Formula  Functional  Remark  Result
amorphous gallium tin zinc oxide (Ga0.45Sn0.35Zn0.2O1.575)  r2SCAN+rVV10  a learned potential made the glass  average Born effective charge of Ga 3.05 e; average Born effective charge of O -2.05 e; average Born effective charge of Sn 4.06 e; average Born effective charge of Zn 2.21 e
a-Hf-Zr-Lu-O (cation ratio Hf:Zr:Lu = 79:11:10)  r2SCAN+rVV10  a learned potential made the glass  average Born effective charge of Hf 5.04 e; average Born effective charge of Lu 3.77 e; average Born effective charge of O -2.53 e; average Born effective charge of Zr 5.12 e
amorphous tantalum magnesium oxide (Ta0.61Mg0.39O1.915)  r2SCAN+rVV10  a learned potential made the glass  average Born effective charge of Mg 2.31 e; average Born effective charge of O -2.24 e; average Born effective charge of Ta 5.56 e
a-ITO (In:Sn = 63:37)  r2SCAN+rVV10  a learned potential made the glass  average Born effective charge of In 3.31 e; average Born effective charge of O -2.12 e; average Born effective charge of Sn 4.01 e
amorphous lanthanum hafnium oxide (La0.61Hf0.39O1.695)  r2SCAN+rVV10  a learned potential made the glass  average Born effective charge of Hf 4.80 e; average Born effective charge of La 4.14 e; average Born effective charge of O -2.60 e
a-(Hf0.73Si0.27)O2  r2SCAN+rVV10  a learned potential made the glass  average Born effective charge of Hf 4.82 e; average Born effective charge of O -2.23 e; average Born effective charge of Si 3.53 e
amorphous silicon boron aluminum oxide (Si0.57B0.24Al0.19O1.785)  r2SCAN+rVV10  a learned potential made the glass; the cells have voids  average Born effective charge of Al 2.66 e; average Born effective charge of B 2.22 e; average Born effective charge of O -1.61 e; average Born effective charge of Si 3.22 e
a-Al21.5Ba10.3Si7.7La3.4O44.4N12.5  r2SCAN+rVV10  a learned potential made the glass  average Born effective charge of Al 2.53 e; average Born effective charge of Ba 2.66 e; average Born effective charge of La 3.84 e; average Born effective charge of N -2.31 e; average Born effective charge of O -2.01 e; average Born effective charge of Si 2.97 e